Ti$_5$Mn$_4$Ga in P4/mmm, no. 123, double counting: fixed, bands: pbesol, kelvin: 600 by PBEsol+DMFT at 600 K with a fixed double counting -> magnetic-ion contribution to the states at the poorer edge of the DMFT gap (0 if there is no gap or a wide band sets it) 0.00 %, electronic heat capacity coefficient by DMFT 23 mJ/(mol K²)
Ta4GeB in P4/mcc by DFT-r2SCAN -> E$_{hull}$ 25 meV atom⁻¹, cohesive energy E$_c$ 7.51 eV/atom, DOS(E$_F$) 0.35 per eV per atom, γ$_{band}$ 4.98 mJ/(mol K²), D$_{calc}$ 14.77 g cm⁻³, heat of formation with spin-orbit effects included -0.533 eV/atom
hexagonal Ba3HoRu2O9 in P63/mmc by DFT-r2SCAN -> constant-volume heat capacity at 50 K 75 J/(mol K), constant-volume heat capacity at 100 K 160 J/(mol K), constant-volume heat capacity at 200 K 260 J/(mol K), constant-volume heat capacity at 298 K 306 J/(mol K), constant-volume heat capacity at 600 K 354 J/(mol K), constant-volume heat capacity at 1000 K 366 J/(mol K)
ordered In$_{0.2}$Al$_{0.8}$Sb in I$\bar{4}$, no. 82 by DFT-PBEsol -> lowest zone-center optical phonon frequency (negative if imaginary) 62.01 cm^-1, linear CTE α$_{avg}$ (300 K) 3.913 ppm/°C, thermodynamic Grüneisen parameter γ$_{th}$ at room temperature 0.477, Cp (300 K) 46.22 J/(mol K), S(298.15 K) 70.88 J/(mol K)
molybdenum(IV) telluride (MoTe$_2$) in P6$_3$/mmc, no. 194, at: M by a learned potential, harmonic, on a structure that the potential relaxed and DFT didn't -> edge ratio ν$_{high}$/ν$_{low}$ of the lowest-lying vibrational band gap predicted by an ML potential (1 for a gapless spectrum) 1.28, MLIP zero-point energy E$_{ZPE}$ 29.9 meV atom⁻¹, MLIP vibrational entropy S$_{vib}$ at 298 K 105.0 J/(mol K), frequency of the lowest phonon branch at M with a machine-learned interatomic potential (negative values denote imaginary frequencies) 78 cm^-1; vs expt.: standard entropy 115.27 J/(mol K)
BaAg$_2$In$_3$ in Cmcm, no. 63 by DFT-r2SCAN -> E$_{hull}$ 40 meV atom⁻¹, cohesive energy E$_c$ 2.85 eV/atom, DOS(E$_F$) 0.26 per eV per atom, γ$_{band}$ 3.72 mJ/(mol K²), D$_{calc}$ 7.37 g cm⁻³
YPt$_3$Ge in P4mm, no. 99 by DFT-r2SCAN -> E$_{hull}$ 0.0 meV atom⁻¹, cohesive energy E$_c$ 5.99 eV/atom, DOS(E$_F$) 0.40 per eV per atom, γ$_{band}$ 4.75 mJ/(mol K²), D$_{calc}$ 13.3 g cm⁻³, heat of formation with spin-orbit effects included -0.947 eV/atom
amorphous iron-yttrium-boron (67 at.% Fe, 18 at.% Y and 15 at.% B) by DFT-r2SCAN (remark: a learned potential made the glass) -> phonon entropy at room temperature 3.50 k_B per atom, energy of zero-point motion 41.9 meV atom⁻¹
Ba2Zn6Si3 in P-62m by DFT-r2SCAN -> E$_{hull}$ 49 meV atom⁻¹, cohesive energy E$_c$ 2.73 eV/atom, DOS(E$_F$) 0.24 per eV per atom, γ$_{band}$ 6.2 mJ/(mol K²), D$_{calc}$ 5.46 g cm⁻³
Ta4RhFe3 in P4/mmm by PBEsol+DMFT -> linear specific heat coefficient γ 66.528 mJ/(mol K²)
Ca3Al3TaSi2O14 in P321 by DFT-r2SCAN -> vibrational entropy S$_{vib}$ at T = 50 K 23 J/(mol K), vibrational entropy S$_{vib}$ at T = 100 K 92 J/(mol K), vibrational entropy S$_{vib}$ at T = 200 K 246 J/(mol K), vibrational entropy S$_{vib}$ at T = 298 K 386 J/(mol K), vibrational entropy S$_{vib}$ at T = 600 K 706 J/(mol K), vibrational entropy S$_{vib}$ at T = 1000 K 978 J/(mol K)
Cr$_4$AlC$_2$P in P$\bar{6}$m2, no. 187 by DFT-r2SCAN -> E$_{hull}$ 61 meV atom⁻¹, cohesive energy E$_c$ 4.67 eV/atom, DOS(E$_F$) 0.52 per eV per atom, γ$_{band}$ 9.76 mJ/(mol K²), D$_{calc}$ 5.40 g cm⁻³